Crystal, Space group, Method, Result
Cs2MnBr4, Pnma, r²SCAN+U+rVV10 shifted to the HSE06 gap, refractive index in the long-wavelength limit 1.72; electronic contribution to the dielectric constant 2.97; refractive index at 589 nm 1.75; static electronic birefringence 0.019; birefringence Δn at 589 nm 0.021; reciprocal dispersive power 34
tetragonal Rb3Li2GaMo4O16, "I-42d, no. 122", r²SCAN shifted to the HSE06 gap, refractive index in the long-wavelength limit 1.83; electronic contribution to the dielectric constant 3.36; refractive index at 589 nm 1.87; static electronic birefringence 0.062; birefringence Δn at 589 nm 0.068; reciprocal dispersive power 34
cubic K4CaZn3F12, "Im-3m, no. 229", r²SCAN shifted to the HSE06 gap, refractive index in the long-wavelength limit 1.45; electronic contribution to the dielectric constant 2.11; refractive index at 589 nm 1.46; reciprocal dispersive power 99; direct absorption edge (α = 1 μm⁻¹) 8.57 eV; calculated absorption onset relative to the band gap 1.72 eV
monoclinic Cs2KLaCl6, "P21/c, no. 14", r²SCAN+rVV10 shifted to the HSE06 gap, refractive index in the long-wavelength limit 1.60; electronic contribution to the dielectric constant 2.57; refractive index at 589 nm 1.62; static electronic birefringence 0.004; birefringence Δn at 589 nm 0.004; reciprocal dispersive power 49
phenanthrene (C14H10), -, r²SCAN+rVV10 shifted to the HSE06 gap, refractive index in the long-wavelength limit 1.94; electronic contribution to the dielectric constant 3.78; refractive index at 589 nm 2.05; static electronic birefringence 0.586; birefringence Δn at 589 nm 0.725; reciprocal dispersive power 11
monoclinic ZnSbBO5, "C2/c, no. 15", r²SCAN shifted to the HSE06 gap, refractive index in the long-wavelength limit 1.85; electronic contribution to the dielectric constant 3.42; refractive index at 589 nm 1.88; static electronic birefringence 0.061; birefringence Δn at 589 nm 0.063; reciprocal dispersive power 50
Mo3Se2S4, P-6m2, r²SCAN+rVV10 shifted to the HSE06 gap, refractive index in the long-wavelength limit 3.49; electronic contribution to the dielectric constant 12.2; refractive index at 589 nm 4.38; static electronic birefringence 0.808; birefringence Δn at 589 nm 1.652; direct absorption edge (α = 1 μm⁻¹) 1.91 eV
monoclinic Na2MgUS4, "P2/m, no. 10", r²SCAN shifted to the HSE06 gap, refractive index in the long-wavelength limit 2.18; electronic contribution to the dielectric constant 4.74; refractive index at 589 nm 2.30; static electronic birefringence 0.213; birefringence Δn at 589 nm 0.339; direct absorption edge (α = 1 μm⁻¹) 2.71 eV
rhombohedral Ir2S3, "R-3c, no. 167", r²SCAN shifted to the HSE06 gap, refractive index in the long-wavelength limit 3.72; electronic contribution to the dielectric constant 13.8; refractive index at 589 nm 4.54; static electronic birefringence 0.035; birefringence Δn at 589 nm 0.148; direct absorption edge (α = 1 μm⁻¹) 2.20 eV
orthorhombic SrBiO2Br, "Cmcm, no. 63", r²SCAN shifted to the HSE06 gap+SOC, refractive index in the long-wavelength limit 2.05; electronic contribution to the dielectric constant 4.19; refractive index at 589 nm 2.11; static electronic birefringence 0.133; birefringence Δn at 589 nm 0.150; reciprocal dispersive power 23
CsGd2Ag3Se5, Cmcm, r²SCAN+rVV10 shifted to the HSE06 gap, refractive index in the long-wavelength limit 2.64; electronic contribution to the dielectric constant 6.96; refractive index at 589 nm 2.96; static electronic birefringence 0.102; birefringence Δn at 589 nm 0.146; direct absorption edge (α = 1 μm⁻¹) 2.31 eV
Rb2SrThSe4, P2/m, r²SCAN+rVV10 shifted to the HSE06 gap, refractive index in the long-wavelength limit 2.18; electronic contribution to the dielectric constant 4.77; refractive index at 589 nm 2.31; static electronic birefringence 0.108; birefringence Δn at 589 nm 0.140; reciprocal dispersive power 12
Cs2Pd3Po4, Fmmm, r²SCAN shifted to the HSE06 gap+SOC, refractive index in the long-wavelength limit 3.71; electronic contribution to the dielectric constant 13.8; refractive index at 589 nm 2.62; static electronic birefringence 0.226; birefringence Δn at 589 nm 0.644; direct absorption edge (α = 1 μm⁻¹) 0.72 eV
hexagonal PrCd3P3, "P63/mmc, no. 194", r²SCAN shifted to the HSE06 gap, refractive index in the long-wavelength limit 3.36; electronic contribution to the dielectric constant 11.3; refractive index at 589 nm 4.34; static electronic birefringence 0.109; birefringence Δn at 589 nm 0.105; direct absorption edge (α = 1 μm⁻¹) 1.65 eV
trigonal AcScMoO6, "P312, no. 149", r²SCAN shifted to the HSE06 gap, refractive index in the long-wavelength limit 2.15; electronic contribution to the dielectric constant 4.60; refractive index at 589 nm 2.23; static electronic birefringence 0.040; birefringence Δn at 589 nm 0.043; reciprocal dispersive power 19
Na2CdMnCl6, R3, r²SCAN+U shifted to the HSE06 gap, refractive index in the long-wavelength limit 1.74; electronic contribution to the dielectric constant 3.04; refractive index at 589 nm 1.78; static electronic birefringence 0.002; birefringence Δn at 589 nm 0.001; reciprocal dispersive power 34
tetragonal Li2TiF6, "P42/mnm, no. 136", r²SCAN shifted to the HSE06 gap, refractive index in the long-wavelength limit 1.55; electronic contribution to the dielectric constant 2.41; refractive index at 589 nm 1.57; static electronic birefringence 0.028; birefringence Δn at 589 nm 0.029; reciprocal dispersive power 50
monoclinic Ca2ZnWO6, "C2/m, no. 12", r²SCAN shifted to the HSE06 gap, refractive index in the long-wavelength limit 2.09; electronic contribution to the dielectric constant 4.37; refractive index at 589 nm 2.15; static electronic birefringence 0.026; birefringence Δn at 589 nm 0.030; reciprocal dispersive power 27
monoclinic C21H15BrO, "Cc, no. 9", r²SCAN+rVV10 shifted to the HSE06 gap, refractive index in the long-wavelength limit 1.97; electronic contribution to the dielectric constant 3.87; refractive index at 589 nm 2.14; static electronic birefringence 0.709; birefringence Δn at 589 nm 1.037; direct absorption edge (α = 1 μm⁻¹) 2.92 eV
Ga5I4Br, I4, r²SCAN+rVV10 shifted to the HSE06 gap, refractive index in the long-wavelength limit 2.81; electronic contribution to the dielectric constant 7.88; refractive index at 589 nm 3.28; static electronic birefringence 0.001; birefringence Δn at 589 nm 0.008; direct absorption edge (α = 1 μm⁻¹) 1.89 eV
monoclinic Na2Ag2PuSe4, "C2/m, no. 12", r²SCAN shifted to the HSE06 gap, refractive index in the long-wavelength limit 2.96; electronic contribution to the dielectric constant 8.74; refractive index at 589 nm 2.46; static electronic birefringence 0.515; birefringence Δn at 589 nm 0.622; direct absorption edge (α = 1 μm⁻¹) 1.02 eV
orthorhombic CsYZnTe3, "Cmcm, no. 63", r²SCAN+rVV10 shifted to the HSE06 gap, refractive index in the long-wavelength limit 2.52; electronic contribution to the dielectric constant 6.35; refractive index at 589 nm 2.79; static electronic birefringence 0.165; birefringence Δn at 589 nm 0.294; direct absorption edge (α = 1 μm⁻¹) 2.29 eV
rhombohedral CoGeO3, "R-3, no. 148", r²SCAN+U shifted to the HSE06 gap, refractive index in the long-wavelength limit 1.98; electronic contribution to the dielectric constant 3.90; refractive index at 589 nm 2.01; static electronic birefringence 0.022; birefringence Δn at 589 nm 0.022; reciprocal dispersive power 37
monoclinic Pb2OsO5(OH), "Cm, no. 8", r²SCAN shifted to the HSE06 gap, refractive index in the long-wavelength limit 2.88; electronic contribution to the dielectric constant 8.30; static electronic birefringence 0.589; birefringence Δn at 589 nm 0.932; direct absorption edge (α = 1 μm⁻¹) 1.42 eV
monoclinic Cu2CdSiSeS3, "Cm, no. 8", r²SCAN shifted to the HSE06 gap, refractive index in the long-wavelength limit 2.55; electronic contribution to the dielectric constant 6.52; refractive index at 589 nm 2.80; static electronic birefringence 0.051; birefringence Δn at 589 nm 0.079; direct absorption edge (α = 1 μm⁻¹) 2.17 eV
Cs3ScF6, P4/mnc, r²SCAN shifted to the HSE06 gap, refractive index in the long-wavelength limit 1.50; electronic contribution to the dielectric constant 2.25; refractive index at 589 nm 1.51; static electronic birefringence 0.002; birefringence Δn at 589 nm 0.002; reciprocal dispersive power 79
C4H8GeO8, P21/c, r²SCAN+rVV10 shifted to the HSE06 gap, refractive index in the long-wavelength limit 1.61; electronic contribution to the dielectric constant 2.58; refractive index at 589 nm 1.62; static electronic birefringence 0.078; birefringence Δn at 589 nm 0.081; reciprocal dispersive power 67
monoclinic LiBa2GaSe4, "P21/m, no. 11", r²SCAN+rVV10 shifted to the HSE06 gap, refractive index in the long-wavelength limit 2.31; electronic contribution to the dielectric constant 5.35; refractive index at 589 nm 2.44; static electronic birefringence 0.046; birefringence Δn at 589 nm 0.038; reciprocal dispersive power 13
Zn2SnSiAs4, I-42m, r²SCAN shifted to the HSE06 gap, refractive index in the long-wavelength limit 3.43; electronic contribution to the dielectric constant 11.7; refractive index at 589 nm 3.67; static electronic birefringence 0.023; birefringence Δn at 589 nm 0.416; direct absorption edge (α = 1 μm⁻¹) 0.86 eV
orthorhombic Ge2TeSe, "Pmc21, no. 26", r²SCAN+rVV10 shifted to the HSE06 gap, refractive index in the long-wavelength limit 5.83; electronic contribution to the dielectric constant 34.0; refractive index at 589 nm 5.17; static electronic birefringence 1.176; birefringence Δn at 589 nm 2.358; direct absorption edge (α = 1 μm⁻¹) 0.65 eV
monoclinic Np2SnCl8, "C2/m, no. 12", r²SCAN+rVV10 shifted to the HSE06 gap, refractive index in the long-wavelength limit 2.00; electronic contribution to the dielectric constant 3.98; refractive index at 589 nm 2.06; static electronic birefringence 0.157; birefringence Δn at 589 nm 0.189; reciprocal dispersive power 20
monoclinic Li2ScAsSe4, "P2/m, no. 10", r²SCAN shifted to the HSE06 gap, refractive index in the long-wavelength limit 3.23; electronic contribution to the dielectric constant 10.4; refractive index at 589 nm 3.97; static electronic birefringence 0.368; birefringence Δn at 589 nm 0.915; direct absorption edge (α = 1 μm⁻¹) 2.21 eV